Simulation summary

r²SCAN+rVV10 shifted to the HSE06 gap run on Li4Dy3HoTe8 in R-3m finished: refractive index n (λ → ∞) = 2.77, ε∞ = 7.70, refractive index at a wavelength of 589 nm = 3.17, Δn (long-wavelength limit) = 0.136, optical anisotropy Δn (589 nm) = 0.270, lowest photon energy with direct absorption coefficient α_dir ≥ 1 μm⁻¹ = 2.79 eV
DFT-r2SCAN run on Ga3Zn4AgBa2 in P-4m2 finished: unscreened Drude ħω_p = 4.19 eV, lowest of the three principal unscreened plasma energies = 3.20 eV, first (lowest) plasmon energy = 10.84 eV, plasmonic figure of merit −ε′/ε″ at 633 nm = 0.29, solar absorptance at zero transmittance = 37 %, T_vis of a 10 nm film = 25 %
DFT-r2SCAN run on Ga3PtPd2Zr3 in P-6 finished: mean net atomic charge of Zr from Bader analysis = 1.69 e, mean net atomic charge of Pd from Bader analysis = -1.37 e, mean net atomic charge of Pt from Bader analysis = -1.97 e, mean net atomic charge of Ga from Bader analysis = -0.12 e
r²SCAN+rVV10 run on CH7F5N4Zr in Pnma finished: hull distance = 76 meV/atom, E_coh per atom = 4.47 eV per atom, mass density = 2.46 g cm⁻³
r²SCAN+rVV10 run on BaCaCdBr6 in P-31c finished: electron band mass = 0.57 mₑ
vdW-DF-cx run on rock-salt lead(II) telluride in Fm-3m finished: ΔHf = -0.4 eV per atom [experiment: formation enthalpy -73.2 kJ/mol (B1, 298 K)]
DFT-HSE06 run on Ba3W2O9 in R-3c finished: computed minimum direct band gap = 5.08 eV
DFT-PBEsol run on lutetium nickel borocarbide (LuNi2B2C) in I4/mmm finished: mean atomic volume = 10 Å3/atom
DFT-r2SCAN run on α-MgPd3 in I4/mmm, Pd 3d core level, reference: palladium, in space group 225 finished: binding energy with respect to EF = 335.41 eV, core-level shift = 0.33 eV, core-level shift excluding final-state screening = -0.13 eV, final-state contribution to the core-level shift = 0.46 eV
DFT-r2SCAN run on Mn2BN in P-6m2 finished: shear modulus = 214 GPa, E = 532 GPa
DFT-r2SCAN run on Ti4GaSn in C2/m finished: EFG Vzz (Ga) = 7.87 ×10²¹ V/m², asymmetry parameter of the electric field gradient at Ga = 0.20, magnitude of the Ga quadrupole coupling constant = 32.5 MHz, highest NQR transition frequency for Ga = 16.4 MHz, EFG Vzz (Sn) = 9.86 ×10²¹ V/m², asymmetry parameter of the electric field gradient at Sn = 0.12
DFT-r2SCAN run on Cu0.75Ag2.25AsS4 in Pmn2_1, random mixed crystal finished: E_mix = 12.2 meV/atom, regular-solution interaction parameter = 0.174 eV per shared site, mass density = 4.81 g cm⁻³, excess volume over the linear Vegard interpolation between end members = -0.4 %
DFT-r2SCAN run on Mg2La13 in P-1 finished: La 5d orbital occupancy per atom = 2.4, occupied La 5d band centre relative to EF = -0.92 eV, La 4f orbital occupancy per atom = 0.1, occupied La 4f band centre relative to EF = -0.58 eV
DFT-r2SCAN run on AlZnAsSe in Pmn2_1 finished: r2SCAN electronic dielectric constant = 7.29
r²SCAN+rVV10 run on GaN(111)A [F-43m] with a Mg(0001) [P6_3/mmc] overlayer (remark: this method failed a lab check: work of separation) finished: work of interfacial separation = 2.89 J m⁻²
r²SCAN+rVV10 run on C4H5LiO6 in P21 finished: hull distance = 132 meV/atom, E_coh per atom = 4.85 eV per atom, mass density = 1.78 g cm⁻³
r²SCAN+rVV10 run on ReCsBr4 in Pbca finished: EFG Vzz (Cs) = 3.03 ×10²¹ V/m², asymmetry parameter of the electric field gradient at Cs = 0.72, magnitude of the Cs quadrupole coupling constant = 0.251 MHz, highest NQR transition frequency for Cs = 0.051 MHz, EFG Vzz (Re) = 42.8 ×10²¹ V/m², asymmetry parameter of the electric field gradient at Re = 0.01
DFT-r2SCAN run on MgNbOsAl in F-43m finished: Mg–Al nearest-neighbor distance = 2.72 Å, Nb–Os nearest-neighbor distance = 2.72 Å
DFT-HSE06 run on ordered In0.875Ga0.125As0.5Sb0.5 in Pm, point defect Te_As (site 4 of 4), 1 out of 8 finished: computed ε(lowest unoccupied) − ε(highest occupied) = 0.000 eV
r²SCAN+U run on Mn15O28 in P-1 finished: hull distance = 65 meV/atom, mass density = 4.28 g cm⁻³
r²SCAN+rVV10 run on I4/mcm CuAl2(110) on P-3m1 SrZn2As2(0001) (remark: this method failed a lab check: work of separation) finished: work of interfacial separation = 1.18 J m⁻²
DFT-PBEsol run on BiPt16As in C2/m finished: lowest optical-branch frequency at the BZ center (negative for an imaginary mode) = -31.51 cm⁻¹
DFT-r2SCAN run on KAm(SO4)2 in P-1 finished: μ_0M_s = 0.43 T
DFT-r2SCAN run on InNi9Ge2 in P4/mmm finished: mean atomic volume = 12 Å3/atom
r²SCAN+rVV10 run on Pd2Ba3Sb3 in Cmcm finished: ρλ along the worst axis = 57.2 ×10⁻¹⁶ Ω m²
DFT-r2SCAN run on Na2SiP2 in Ibam finished: net spin moment = 0.0 μ_B/atom
r²SCAN+rVV10 run on rhombohedral polonium finished: Po 6p projected DOS at the Fermi level (states/eV per Po atom) = 0.53
SevenNet-l3i5 (machine-learned potential) run on HgZn3STe3 in R3m finished: bulk elastic modulus = 43 GPa
r²SCAN+rVV10 run on Ga8Te7Se5 in P1, (01-1) surface finished: γ_surf = 0.4 J m⁻²
r²SCAN + SOC run on In3Rh in P4_2/mnm (remark: The undoped crystal's own electrons and holes change the coefficient by 10 μV/K or more up to 10²¹ per cm³ at 300 K, up to 10²¹ at 600 K and up to 10²¹ at 900 K, and the second set's often at heavier doping and lower temperature too. Those values, of which some even have their sign reversed, hang on the overlap, and on giving electrons and holes the same relaxation time. HSE06 gives these bands no gap) finished: intrinsic σ/τ at 300 K = 130 ×10¹⁸ per Ω m s, intrinsic σ/τ at 600 K = 130 ×10¹⁸ per Ω m s, intrinsic σ/τ at 900 K = 130 ×10¹⁸ per Ω m s
r²SCAN+rVV10 run on HfZn2O4 in C2/m finished: bulk elastic modulus = 89 GPa
r²SCAN+U run on CrLaF6 in R-3m finished: Cr atomic magnetic moment μ(Cr) = 2.39 μB